Calculated properties

We ran r2SCAN meta-GGA on CsPm(SO4)2 (P-3, no. 147) and found that its mean atomic volume is 19 A^3/atom.
When Nb3Mo7 (C2/m, no. 12) is calculated with r2SCAN meta-GGA, the bulk resistivity times mean free path along the axis where the product is largest is 8.34 ×10⁻¹⁶ Ω m².
We ran r2SCAN + SOC on CB electrons in La2BiInO7 (Imma, no. 74) and found that its 300 K Seebeck coefficient when doped to 1e+18 carriers per cubic centimeter is -389 uV/K, its 300 K Seebeck coefficient when doped to 1e+19 carriers per cubic centimeter is -200 uV/K and its 300 K Seebeck coefficient when doped to 1e+20 carriers per cubic centimeter is -64 uV/K.
We ran G₀W₀@r2SCAN on rock-salt hafnium carbide (Fm-3m, no. 225) and found that its τe at 2 eV (G₀W₀) is 16.7 fs, its electron inelastic mean free path λ at 2 eV in the G0W0 approximation is 18.0 nm, its electron inelastic mean free path λ at 5 eV in the G0W0 approximation is 4.1 nm, its G0W0 hole lifetime at 2 eV is 14.4 fs and its G0W0 hole inelastic mean free path at 2 eV is 8.2 nm.
When AgCuOsCl6 (P-31c) is calculated with r2SCAN meta-GGA, the electric field gradient Vzz at Ag is -1.97 ×10²¹ V/m², the Ag-site field-gradient asymmetry parameter is 0.00, the electric field gradient Vzz at Cu is 0.87 ×10²¹ V/m², the Cu-site field-gradient asymmetry parameter is 0.00, the Cu quadrupolar coupling constant CQ (absolute value) is 4.62 MHz and the position of the highest-frequency peak in the copper NQR spectrum is 2.31 MHz.
When MgCuIn (Pnma, no. 62) is calculated with r2SCAN meta-GGA, the imaginary part of the interband dielectric function at 3 eV is 17 and the imaginary part of the interband dielectric function at 5 eV is 3.4.
We ran r2SCAN+U on La2Ni2O5 (C2/c, no. 15) and found that its energy above the convex hull is 92 meV atom⁻¹ and its theoretical density is 6.89 g cm⁻³.
When the ML Sb2Te3/NiTe2 interface is calculated with r2SCAN+rVV10, the work per unit area to rigidly separate the interface is 0.316 J m-2, the interface distance d is 3.374 Å, the contact work function is 4.655 eV and the vacuum level shift on adding the 2D layer is -0.139 eV.
When electrons in PbCN2 (Pnma) is calculated with r2SCAN + SOC, the 900 K Seebeck coefficient when doped to 1e+18 carriers per cubic centimeter is -635 uV/K, the 900 K Seebeck coefficient when doped to 1e+19 carriers per cubic centimeter is -437 uV/K, the 900 K Seebeck coefficient when doped to 1e+20 carriers per cubic centimeter is -243 uV/K and the 900 K Seebeck coefficient when doped to 1e+21 carriers per cubic centimeter is -79 uV/K.
When the (010) surface of Zn2AlO2N (Cmc21) (ending in AlN over Zn2O2, from the bulk band edges) is calculated with r2SCAN meta-GGA, the VBM depth below vacuum is 6.3 eV.
When BeZn4Se2Te3 (Cm, no. 8) (at 1 GPa) is calculated with r2SCAN meta-GGA, the lowest zone-centre optic mode frequency (negative when imaginary) is 48.51 1/cm, the average high-frequency dielectric constant is 7.169 and the polarization-averaged long-wavelength refractive index is 2.678.
We ran HSE06 hybrid DFT on Pd2AuIn (P4/mmm, no. 123) (remark: doubtful: it includes the strain energy of another functional's geometry) and found that its formation energy is -0.6 eV per atom.